r2SCAN meta-GGA gives langbeinite-type Rb2Ca2Be3F12 an energy of formation of -3.7 eV per atom.
r2SCAN+rVV10 predicts that triclinic YPTeSe3 (P-1) has an energy of formation of -0.9 eV per atom.
r2SCAN meta-GGA predicts that trigonal Sr3ZnNb2O9 (P-3m1) has an energy of formation of -3.0 eV per atom.
HSE06 hybrid DFT predicts that orthorhombic SrLa2Se2S2 (I212121) has an energy of formation of -2.3 eV per atom.
r2SCAN meta-GGA gives orthorhombic Ni2AuAl (Pmmn) an energy of formation of -0.3 eV per atom.
r2SCAN+rVV10 predicts that rhombohedral Ca2CoSi (R3m) has an energy of formation of -0.3 eV per atom.
MS0 predicts that Nb3Mo2WB6 (C2) has an energy of formation of -0.6 eV per atom.
r2SCAN+rVV10 predicts that Ba3Au2Bi4 (C2/m) has an energy of formation of -0.8 eV per atom.
PET-OMat-S (machine-learned potential) predicts that hexagonal HfTiPd4Al2 (P-6m2) has an energy of formation of -0.8 eV per atom.
r2SCAN meta-GGA gives hexagonal Ti2Mo3CrC6 (P-6m2) an energy of formation of -0.4 eV per atom.
DFT (PBEsol) predicts that tetragonal LaPtIn3 (I4mm) has an energy of formation of -0.6 eV per atom.
r2SCAN meta-GGA predicts that Cd3Nb2O8 (C2/m) has an energy of formation of -2.1 eV per atom.